Calculated properties

DFT-r2SCAN gives a neutral missing Hf atom (VHf) in Ti4HfC2N3 (R3m) (calculated in a cell of 40 atoms) a density of states within about 0.4 eV of the Fermi level of 0.267 states/eV per atom.